DFT results

Mg4Cd4Te3SSe4 (space group P1) / r2SCAN / unit cell volume: 380.3 Å³ / number of formula units Z: 1
InTe (space group Fm-3m) / PBEsol+D3 / conventional cell volume: 228.0 Å³ / number of atoms in the cell: 8
Na2PtC6N6 (space group P-31m) / HSE06 / cell volume (15 atoms): 260.9 Å³ / volume per atom: 17.39 Å³
Cd2Ge2Sb3P (space group C2) / r2SCAN / unit-cell volume: 464.3 Å³ / number of atoms in the cell: 16